DFT results

With r²SCAN, we obtain for ZnS [P6422, no. 181] a unit cell volume (Z = 3) of 106.5 Å³ and a volume per atom of 17.75 Å³.

Calculations on Zr6Pt7Ga16 [Fm-3m, no. 225] with r²SCAN yield a unit cell volume (Z = 4) of 1923 Å³.

With r²SCAN, we obtain for MgMn2Cr2O8 [C2/m, no. 12] a cell volume V (Z = 2) of 250.4 Å³.

With r²SCAN, we obtain for BaPt2Al5 [Immm, no. 71] a cell volume of 319.7 Å³ and a number of atoms in the cell of 16.

With r²SCAN, we obtain for USi [Cmcm, no. 63] a unit cell volume (Z = 4) of 158.2 Å³.

Calculations on ZrNbMo [Imma, no. 74] with SevenNet-0 (machine-learned potential) yield a cell volume V (Z = 4) of 234.5 Å³.

With PBE, we obtain for L21 Co2VSi a unit cell volume of 182.4 Å³ and a number of formula units Z of 4.

Calculations on Pt5CuZn4 [P4/mmm, no. 123] with PET-OMat-S (machine-learned potential) yield a conventional cell volume of 144.4 Å³, a number of atoms in the cell of 10 and a volume per atom of 14.44 Å³.

Calculations on NiAgIn4 [I422, no. 97] with MACE-MPA-0 (machine-learned potential) yield a unit cell volume of 251.4 Å³, a number of formula units Z of 2 and a volume per atom of 20.95 Å³.

With r²SCAN, we obtain for DyZnGa [P63/mmc, no. 194] a cell volume of 119.2 Å³ and a number of atoms in the cell of 6.

Calculations on Cs2LiMnCl6 [P4/mmm, no. 123] with r2SCAN+U+rVV10 yield a conventional cell volume of 257.7 Å³ and a number of formula units Z of 1.

With r²SCAN, we obtain for Nb4InB2P [P-6m2] a unit-cell volume of 123.1 Å³, a number of atoms in the cell of 8 and a volume per atom of 15.39 Å³.